Calculated properties

When Sn substituting for Bi in monoclinic SrBi₂O₄ (No. 12) is calculated with r2SCAN+rVV10, against HSE06's band edges, the defect's donor level, below the conduction-band bottom is 1.65 eV, the defect's acceptor level, above the valence-band top is 2.08 eV, the defect's deepest level, from the nearer band edge is 1.65 eV, the peak of the defect's emission is 1.00 eV and the defect's classical barrier to capture is 0.29 eV.
We ran r2SCAN, against HSE06's band edges on Pt substituting for Al in monoclinic AlNbO₄ and found that its defect's donor level, below the conduction-band bottom is 1.52 eV, its defect's acceptor level, above the valence-band top is 3.60 eV and its defect's deepest level, from the nearer band edge is 1.52 eV.
When As substituting for N in AlN is calculated with r2SCAN, against HSE06's band edges, the defect's donor level, below the conduction-band bottom is 4.15 eV, the defect's deepest level, from the nearer band edge is 1.45 eV, the peak of the defect's emission is 3.52 eV and the defect's classical barrier to capture is 4.92 eV.
When Co in an interstitial position in cubic ordered Sr₀.₂₅Ca₀.₇₅O (No. 221) is calculated with r2SCAN, against HSE06's band edges, the defect's donor level, below the conduction-band bottom is 1.83 eV, the defect's acceptor level, above the valence-band top is 4.49 eV and the defect's deepest level, from the nearer band edge is 2.23 eV.
We ran r2SCAN, against HSE06's band edges on H in an interstitial position in orthorhombic BaZn₂O₃ (No. 71) and found that its defect's donor level, below the conduction-band bottom is 0.33 eV, its defect's deepest level, from the nearer band edge is 0.33 eV and its defect's acceptor level, above the valence-band top is 2.83 eV.
When Sn on In's site in In2(CN2)3 (R-3c) is calculated with r2SCAN, against HSE06's band edges, the defect's donor level, below the conduction-band bottom is 0.95 eV and the defect's deepest level, from the nearer band edge is 0.95 eV.
We ran r2SCAN, against HSE06's band edges on Co in an interstitial position in monoclinic Y₂MoO₆ and found that its defect's donor level, below the conduction-band bottom is 0.69 eV and its defect's deepest level, from the nearer band edge is 1.37 eV.
When Ag in an interstitial position in rhombohedral NiSi₆₄ (No. 166) is calculated with a hydrogen-like model (on r2SCAN's band mass) (remark: a hydrogen-like estimate), the defect's donor level, below the conduction-band bottom is 0.05 eV and the defect's deepest level, from the nearer band edge is 0.05 eV.
We ran r2SCAN, against HSE06's band edges on interstitial F in Si2BAs (I-42d) and found that its defect's donor level, below the conduction-band bottom is 0.49 eV, its defect's acceptor level, above the valence-band top is 0.14 eV and its defect's deepest level, from the nearer band edge is 0.14 eV.
When S in an interstitial position in monoclinic PdSiSe₃ (No. 12) is calculated with r2SCAN+rVV10, against HSE06's band edges, the defect's donor level, below the conduction-band bottom is 1.59 eV, the defect's acceptor level, above the valence-band top is 1.67 eV and the defect's deepest level, from the nearer band edge is 0.24 eV.
When P substituting for S in hexagonal Rb₃Nd₃SeS₅ (No. 173) is calculated with r2SCAN, against HSE06's band edges (remark: 4f levels left out), the defect's donor level, below the conduction-band bottom is 2.44 eV, the dopant acceptor level above the valence-band top is 1.32 eV and the defect's deepest level, from the nearer band edge is 1.32 eV.